RbGe3As3 in Pnma, missing As atom (V(As)), direct coordinates 0.12 0.25 0.42, Wyckoff symbol 4c by r²SCAN+rVV10 with HSE06 band edges (remark: further charges may be stable) → ZPL energy for electron capture by the +1 charge state 0.73 eV, dFC (electron capture, initial charge state +1) 0.28 eV, mean energy of the phonons coupled to electron capture by a center of charge +1 12 meV, Huang–Rhys factor (lower bound) for electron capture in the +1 charge state 24.0, configuration-coordinate crossing-point barrier for electron capture by the +1 charge state 0.19 eV, photoluminescence peak energy for radiative recombination of a conduction-band electron with the defect in charge state +1 0.46 eV
trigonal lithium metaniobate, hole carriers by HSE06 with spin–orbit coupling → max. power factor/τ (T = 300 K) 26 ×10¹⁰ W/(m K² s), max. power factor/τ (T = 600 K) 40 ×10¹⁰ W/(m K² s), max. power factor/τ (T = 900 K) 44 ×10¹⁰ W/(m K² s)